- orthorhombic Bi1 F5 N2 (Immm), electrons in the conduction band: HSE06+SOC Seebeck coefficient at 600 K and a carrier concentration of 1e+18 cm⁻³ -648 uV/K, Seebeck coefficient at 600 K and a carrier concentration of 1e+19 cm⁻³ -450 uV/K, Seebeck coefficient at 600 K and a carrier concentration of 1e+20 cm⁻³ -258 uV/K, Seebeck coefficient at 600 K and a carrier concentration of 1e+21 cm⁻³ -102 uV/K
- cubic B14 Cl2 Li10 O25 (F23), electrons in the conduction band: HSE06+SOC Seebeck coefficient at 600 K and a carrier concentration of 1e+18 cm⁻³ -617 uV/K, Seebeck coefficient at 600 K and a carrier concentration of 1e+19 cm⁻³ -419 uV/K, Seebeck coefficient at 600 K and a carrier concentration of 1e+20 cm⁻³ -224 uV/K, Seebeck coefficient at 600 K and a carrier concentration of 1e+21 cm⁻³ -38 uV/K
- trigonal Ge2 Sb2 Se5 (P-3m1), electrons in the conduction band: HSE06+SOC Seebeck coefficient at 600 K and a carrier concentration of 1e+18 cm⁻³ -361 uV/K, Seebeck coefficient at 600 K and a carrier concentration of 1e+19 cm⁻³ -233 uV/K, Seebeck coefficient at 600 K and a carrier concentration of 1e+20 cm⁻³ -127 uV/K
- cubic Ta-Tc compound TaTc (Pm-3m), electrons in the conduction band: r²SCAN+SOC (remark: The undoped crystal's own electrons and holes change the coefficient by 10 μV/K or more up to 10²¹ per cm³ at 300 K, up to 10²¹ at 600 K and up to 10²¹ at 900 K, and the second set's often at heavier doping and lower temperature too. Those values, of which some even have their sign reversed, hang on the overlap, and on giving electrons and holes the same relaxation time. HSE06 gives these bands no gap) Seebeck coefficient at 600 K and a carrier concentration of 1e+18 cm⁻³ 6 uV/K, Seebeck coefficient at 600 K and a carrier concentration of 1e+19 cm⁻³ 6 uV/K, Seebeck coefficient at 600 K and a carrier concentration of 1e+20 cm⁻³ 6 uV/K, Seebeck coefficient at 600 K and a carrier concentration of 1e+21 cm⁻³ 5 uV/K
- CoAs2 (P21/c), electrons: r²SCAN+SOC (remark: The undoped crystal's own electrons and holes change the coefficient by 10 μV/K or more up to 10¹⁸ per cm³ at 300 K, up to 10²⁰ at 600 K and up to 10²⁰ at 900 K, and the second set's often at heavier doping and lower temperature too. Those values hang on the gap, and on giving electrons and holes the same relaxation time. r2SCAN usually makes a gap too narrow. HSE06 gives these bands a gap of 0.28 eV) Seebeck coefficient at 600 K and a carrier concentration of 1e+18 cm⁻³ -11 uV/K, Seebeck coefficient at 600 K and a carrier concentration of 1e+19 cm⁻³ -103 uV/K, Seebeck coefficient at 600 K and a carrier concentration of 1e+20 cm⁻³ -324 uV/K, Seebeck coefficient at 600 K and a carrier concentration of 1e+21 cm⁻³ -171 uV/K
- hexagonal B1 H3 Mg3 O6 (P6₃/m), free holes: r²SCAN+SOC (remark: The holes are so heavy that they may hop rather than move in bands, which the calculation assumes) Seebeck coefficient at 600 K and a carrier concentration of 1e+18 cm⁻³ 906 uV/K, Seebeck coefficient at 600 K and a carrier concentration of 1e+19 cm⁻³ 708 uV/K, Seebeck coefficient at 600 K and a carrier concentration of 1e+20 cm⁻³ 510 uV/K, Seebeck coefficient at 600 K and a carrier concentration of 1e+21 cm⁻³ 309 uV/K
- ScV3O9 (C2/c), electrons: r²SCAN+SOC Seebeck coefficient at 600 K and a carrier concentration of 1e+18 cm⁻³ -677 uV/K, Seebeck coefficient at 600 K and a carrier concentration of 1e+19 cm⁻³ -479 uV/K, Seebeck coefficient at 600 K and a carrier concentration of 1e+20 cm⁻³ -285 uV/K, Seebeck coefficient at 600 K and a carrier concentration of 1e+21 cm⁻³ -114 uV/K
- CdZnS2 (Pna21), holes: HSE06+SOC Seebeck coefficient at 600 K and a carrier concentration of 1e+18 cm⁻³ 667 uV/K, Seebeck coefficient at 600 K and a carrier concentration of 1e+19 cm⁻³ 470 uV/K, Seebeck coefficient at 600 K and a carrier concentration of 1e+20 cm⁻³ 278 uV/K, Seebeck coefficient at 600 K and a carrier concentration of 1e+21 cm⁻³ 117 uV/K
- BiTeS (C2/m), holes: HSE06+SOC Seebeck coefficient at 600 K and a carrier concentration of 1e+18 cm⁻³ -120 uV/K, Seebeck coefficient at 600 K and a carrier concentration of 1e+19 cm⁻³ -107 uV/K, Seebeck coefficient at 600 K and a carrier concentration of 1e+20 cm⁻³ 32 uV/K, Seebeck coefficient at 600 K and a carrier concentration of 1e+21 cm⁻³ 42 uV/K
- monazite-type bismuth phosphate (P2₁/c), free holes: HSE06+SOC Seebeck coefficient at 600 K and a carrier concentration of 1e+18 cm⁻³ 770 uV/K, Seebeck coefficient at 600 K and a carrier concentration of 1e+19 cm⁻³ 571 uV/K, Seebeck coefficient at 600 K and a carrier concentration of 1e+20 cm⁻³ 375 uV/K, Seebeck coefficient at 600 K and a carrier concentration of 1e+21 cm⁻³ 192 uV/K
- hexagonal C1 Cd1 F1 K1 O3 (P-6c2), free holes: r²SCAN+SOC (remark: The holes are so heavy that they may hop rather than move in bands, which the calculation assumes) Seebeck coefficient at 600 K and a carrier concentration of 1e+18 cm⁻³ 860 uV/K, Seebeck coefficient at 600 K and a carrier concentration of 1e+19 cm⁻³ 661 uV/K, Seebeck coefficient at 600 K and a carrier concentration of 1e+20 cm⁻³ 462 uV/K, Seebeck coefficient at 600 K and a carrier concentration of 1e+21 cm⁻³ 262 uV/K
- Bi2Pt2O7 (Fd-3m), holes: HSE06+SOC Seebeck coefficient at 600 K and a carrier concentration of 1e+18 cm⁻³ 618 uV/K, Seebeck coefficient at 600 K and a carrier concentration of 1e+19 cm⁻³ 421 uV/K, Seebeck coefficient at 600 K and a carrier concentration of 1e+20 cm⁻³ 230 uV/K, Seebeck coefficient at 600 K and a carrier concentration of 1e+21 cm⁻³ 84 uV/K
- orthorhombic Ge1 In2 S4 (Pnma), free holes: HSE06+SOC Seebeck coefficient at 600 K and a carrier concentration of 1e+18 cm⁻³ 609 uV/K, Seebeck coefficient at 600 K and a carrier concentration of 1e+19 cm⁻³ 412 uV/K, Seebeck coefficient at 600 K and a carrier concentration of 1e+20 cm⁻³ 225 uV/K, Seebeck coefficient at 600 K and a carrier concentration of 1e+21 cm⁻³ 51 uV/K
- orthorhombic tantalum pentoxide (Pmmn), electrons in the conduction band: r²SCAN+SOC Seebeck coefficient at 600 K and a carrier concentration of 1e+18 cm⁻³ -629 uV/K, Seebeck coefficient at 600 K and a carrier concentration of 1e+19 cm⁻³ -432 uV/K, Seebeck coefficient at 600 K and a carrier concentration of 1e+20 cm⁻³ -242 uV/K, Seebeck coefficient at 600 K and a carrier concentration of 1e+21 cm⁻³ -94 uV/K
- TeSe3O (P1), holes: r²SCAN+SOC (remark: The undoped crystal's own electrons and holes change the coefficient by 10 μV/K or more up to 10¹⁸ per cm³ at 900 K, and the second set's often at heavier doping and lower temperature too. Those values hang on the gap, and on giving electrons and holes the same relaxation time. r2SCAN usually makes a gap too narrow. HSE06 gives these bands a gap of 1.97 eV) Seebeck coefficient at 600 K and a carrier concentration of 1e+18 cm⁻³ 708 uV/K, Seebeck coefficient at 600 K and a carrier concentration of 1e+19 cm⁻³ 509 uV/K, Seebeck coefficient at 600 K and a carrier concentration of 1e+20 cm⁻³ 313 uV/K, Seebeck coefficient at 600 K and a carrier concentration of 1e+21 cm⁻³ 125 uV/K
- tetragonal lithium monosilicide (I4₁/a), free holes: r²SCAN+SOC (remark: The undoped crystal's own electrons and holes change the coefficient by 10 μV/K or more up to 10¹⁹ per cm³ at 300 K, up to 10²⁰ at 600 K and up to 10²⁰ at 900 K, and the second set's often at heavier doping and lower temperature too. Those values, of which some even have their sign reversed, hang on the gap, and on giving electrons and holes the same relaxation time. r2SCAN usually makes a gap too narrow. HSE06 gives these bands a gap of 0.23 eV) Seebeck coefficient at 600 K and a carrier concentration of 1e+18 cm⁻³ -33 uV/K, Seebeck coefficient at 600 K and a carrier concentration of 1e+19 cm⁻³ 10 uV/K, Seebeck coefficient at 600 K and a carrier concentration of 1e+20 cm⁻³ 160 uV/K, Seebeck coefficient at 600 K and a carrier concentration of 1e+21 cm⁻³ 74 uV/K
- monoclinic Mg2 N8 Si5 (Cc), electrons in the conduction band: HSE06+SOC Seebeck coefficient at 600 K and a carrier concentration of 1e+18 cm⁻³ -476 uV/K, Seebeck coefficient at 600 K and a carrier concentration of 1e+19 cm⁻³ -281 uV/K, Seebeck coefficient at 600 K and a carrier concentration of 1e+20 cm⁻³ -112 uV/K
- hexagonal holmium copper germanide HoCuGe (P6₃/mmc), free holes: r²SCAN+SOC (remark: The undoped crystal's own electrons and holes change the coefficient by 10 μV/K or more up to 10²¹ per cm³ at 300 K, up to 10²¹ at 600 K and up to 10²¹ at 900 K, and the second set's often at heavier doping and lower temperature too. Those values, of which some even have their sign reversed, hang on the overlap, and on giving electrons and holes the same relaxation time. r2SCAN can close a real gap. In the DFT code and without spin-orbit coupling, HSE06 gives these bands no gap) Seebeck coefficient at 600 K and a carrier concentration of 1e+18 cm⁻³ -25 uV/K, Seebeck coefficient at 600 K and a carrier concentration of 1e+19 cm⁻³ -25 uV/K, Seebeck coefficient at 600 K and a carrier concentration of 1e+20 cm⁻³ -25 uV/K, Seebeck coefficient at 600 K and a carrier concentration of 1e+21 cm⁻³ -16 uV/K
- cubic ordered Mg₀.₂₅Cd₀.₇₅S (P-43m), free holes: HSE06+SOC Seebeck coefficient at 600 K and a carrier concentration of 1e+18 cm⁻³ 716 uV/K, Seebeck coefficient at 600 K and a carrier concentration of 1e+19 cm⁻³ 518 uV/K, Seebeck coefficient at 600 K and a carrier concentration of 1e+20 cm⁻³ 322 uV/K, Seebeck coefficient at 600 K and a carrier concentration of 1e+21 cm⁻³ 145 uV/K
- monoclinic lanthanum copper magnesium selenide LaCuMgSe₃ (P2₁/m), free holes: r²SCAN+SOC (remark: The undoped crystal's own electrons and holes change the coefficient by 10 μV/K or more up to 10¹⁸ per cm³ at 900 K, and the second set's often at heavier doping and lower temperature too. Those values hang on the gap, and on giving electrons and holes the same relaxation time. r2SCAN usually makes a gap too narrow. HSE06 gives these bands a gap of 1.49 eV) Seebeck coefficient at 600 K and a carrier concentration of 1e+18 cm⁻³ 653 uV/K, Seebeck coefficient at 600 K and a carrier concentration of 1e+19 cm⁻³ 455 uV/K, Seebeck coefficient at 600 K and a carrier concentration of 1e+20 cm⁻³ 257 uV/K, Seebeck coefficient at 600 K and a carrier concentration of 1e+21 cm⁻³ 69 uV/K
- Cs2BeF4 (Pnma), electrons: r²SCAN+SOC Seebeck coefficient at 600 K and a carrier concentration of 1e+18 cm⁻³ -483 uV/K, Seebeck coefficient at 600 K and a carrier concentration of 1e+19 cm⁻³ -288 uV/K, Seebeck coefficient at 600 K and a carrier concentration of 1e+20 cm⁻³ -117 uV/K
- orthorhombic Ba3 C1 F7 O3 Sc1 (Cmcm), free holes: r²SCAN+SOC (remark: The holes are so heavy that they may hop rather than move in bands, which the calculation assumes) Seebeck coefficient at 600 K and a carrier concentration of 1e+18 cm⁻³ 783 uV/K, Seebeck coefficient at 600 K and a carrier concentration of 1e+19 cm⁻³ 585 uV/K, Seebeck coefficient at 600 K and a carrier concentration of 1e+20 cm⁻³ 386 uV/K, Seebeck coefficient at 600 K and a carrier concentration of 1e+21 cm⁻³ 180 uV/K
- orthorhombic strontium scandium aluminum oxide Sr₂ScAlO₅ (Ima2), electrons in the conduction band: HSE06+SOC Seebeck coefficient at 600 K and a carrier concentration of 1e+18 cm⁻³ -500 uV/K, Seebeck coefficient at 600 K and a carrier concentration of 1e+19 cm⁻³ -304 uV/K, Seebeck coefficient at 600 K and a carrier concentration of 1e+20 cm⁻³ -129 uV/K
- trigonal Bi4 Ge1 Te7 (P-3m1), free holes: r²SCAN+SOC (remark: The undoped crystal's own electrons and holes change the coefficient by 10 μV/K or more up to 10¹⁹ per cm³ at 300 K, up to 10²⁰ at 600 K and up to 10²⁰ at 900 K, and the second set's often at heavier doping and lower temperature too. Those values hang on the gap, and on giving electrons and holes the same relaxation time. r2SCAN can close a real gap. HSE06 gives these bands a gap of 0.01 eV) Seebeck coefficient at 600 K and a carrier concentration of 1e+19 cm⁻³ 87 uV/K, Seebeck coefficient at 600 K and a carrier concentration of 1e+20 cm⁻³ 166 uV/K